Calculated properties

Q: What does r2SCAN+rVV10 give for CaMnO3(001) covered by YAlO3(001)?
A: The ideal work of separation (W_sep) is 3.69 J m⁻², the shortest interatomic distance across the interface is 1.90 Å and the interface dipole potential step ΔV is 0.213 eV.

Task: estimate the r2SCAN meta-GGA result for FeZn2Al [I4/mmm].
Answer: ħω_p (intraband, unscreened) 3.28 eV, smallest principal Drude plasma energy ħω_p 3.11 eV, first (lowest) plasmon energy 15.55 eV, solar absorptance of an opaque sample 44 %, light transmittance τv of a 10 nm layer 14 % and width of the photon-energy range with hyperbolic dispersion 0.00 eV

Task: estimate the r2SCAN+U result for yavapaiite (KFeS2O8).
Answer: VB1–VB2 splitting in the spin channel of the VBM 0.09 eV

Q: What does r2SCAN meta-GGA give for KAgF5 [C2/m]?
A: The real part of the relative permittivity at 633 nm is 2.1 and the imaginary part of the dielectric function at 633 nm is 0.42.

Task: estimate the HSE06 hybrid DFT result for larnite (Ca2SiO4).
Answer: calculated minimum vertical gap between the valence and conduction bands 6.66 eV

Task: estimate the DFT (PBEsol) result for tetragonal PdTiSc2 [P4/mmm, no. 123].
Answer: elastic constant C13 77.23 GPa, elastic constant C33 122.3 GPa, elastic constant C44 58.78 GPa, Poisson's ratio (Hill) 0.303, vL (polycrystal) 5.331 km s⁻¹ and vt (polycrystal) 2.833 km s⁻¹

Task: estimate the r2SCAN meta-GGA result for GaBF4 [I-42m].
Answer: average volume per atom 15.1 Å³/atom

Task: estimate the HSE06+SOC result for electrons in Ag2CdSiTe3Se [Cm].
Answer: thermopower S with 1e+18 carriers/cm³ at 900 K -415 uV/K, thermopower S with 1e+19 carriers/cm³ at 900 K -237 uV/K and thermopower S with 1e+20 carriers/cm³ at 900 K -129 uV/K